DFT results

1. ZnCrN₂ [I4̄2d, #122]: DFT-r2SCAN magnetization M 0.5 Bohr magnetons per atom
2. SrCu₃SbO₅ [C2/m, #12]: DFT-r2SCAN magnetization M 0.0 Bohr magnetons per atom
3. In3AsSe6 [Pm]: r²SCAN+rVV10 magnetization M 0.0 Bohr magnetons per atom
4. Fe₃Ni₃Sb₄ [Pm, #6]: r²SCAN+rVV10 (remark: the magnetic order is undecided) magnetization M 0.8 Bohr magnetons per atom
5. rock-salt RuH: HSE06+D3 magnetization M 0.0 Bohr magnetons per atom
6. ScFe2Pd8 [C2/m]: DFT-r2SCAN magnetization M 0.7 Bohr magnetons per atom
7. Li2RuTeO6 [Pnn2]: DFT-r2SCAN magnetization M 0.2 Bohr magnetons per atom
8. Pt₃Al₇ [Im3̄m, #229]: DFT-r2SCAN magnetization M 0.0 Bohr magnetons per atom